When orthorhombic ScPt₂Ga (Cmcm, No. 63) is calculated with r2SCAN meta-GGA, the reflectance at a wavelength of 450 nm is 46 %, the reflectance at a wavelength of 550 nm is 51 %, the reflectance at a wavelength of 633 nm is 52 % and the reflectance at a wavelength of 650 nm is 53 %.
When rhombohedral V₂AlC (vanadium aluminum carbide) (R3̄m, No. 166) is calculated with DFT (PBEsol), the frequency of the lowest Γ-point optical mode (negative values denote imaginary frequencies) is 177.0 1/cm, the ρph(300 K) in the ab plane is 31.34 μΩ-cm, the phonon-limited electrical resistivity ρc at 300 K is 33.98 μΩ-cm, the EPC constant λ is 0.435 and the electronic mean free path at T = 300 K is 3.991 nm. As measured, V2AlC (211 MAX phase, P63/mmc) has a resistivity of 25 μΩ cm (300 K). As measured, V2AlC (MAX phase) has a resistivity of 25 μΩ cm (300 K, residual resistivity ratio 7.1).